DFT results

r2SCAN+rVV10 gives INa4Sb in No. 141 a volume of the conventional unit cell of 810.2 Å³ and a number of formula units Z of 4.
r2SCAN+rVV10 gives GaNa2PaS5 in No. 36 a volume of the conventional unit cell of 851.0 Å³, a number of atoms in the cell of 36 and a volume per atom of 23.64 Å³.
SG4 predicts that aluminum arsenide (AlAs) in No. 63 has a volume of the conventional unit cell of 143.3 Å³ and a number of formula units Z of 4.
revPBE gives rock-salt vanadium monoxide a volume of the conventional unit cell of 78.56 Å³ and a number of atoms in the cell of 8.
r2SCAN predicts that Ni3PtSi4 in No. 26 has a volume of the conventional unit cell of 203.7 Å³ and a number of atoms in the cell of 16.
r2SCAN gives AgIn5La6 in No. 65 a volume of the conventional unit cell of 736.3 Å³ and a number of atoms in the cell of 24.
r2SCAN gives C2GaTi4 in No. 166 a volume of the conventional unit cell (hexagonal axes) of 283.7 Å³ and a number of formula units Z of 3.
r2SCAN gives BaLi2Nb2O7 in No. 139 a volume of the conventional unit cell of 286.9 Å³ and a number of atoms in the cell of 24.